AgCdGaTe3 (No. 8) was studied in HSE06+D3, where its net moment per formula unit equals 0.00 μB.
Within r2SCAN, Cs3Al2TaO7 (No. 194) is found to have a net moment per formula unit of 0.00 μB.
L12 MnNi3 (No. 221) was studied in PBE, where its net moment per formula unit equals 4.78 μB.
CoAl3 (No. 187) was studied in revPBE, where its net moment per formula unit equals 0.39 μB.
CaZn2Sb2 (No. 164) was studied in HSEsol, where its net moment per formula unit equals 0.00 μB.
Within r2SCAN, TiMo3B8 (No. 160) is found to have a net moment per formula unit of 0.00 μB.
C40 TaSi2 was studied in r2SCAN, where its net moment per formula unit equals 0.00 μB.
Nb16N17 (No. 25) was studied in r2SCAN, where its net moment per formula unit equals 0.00 μB.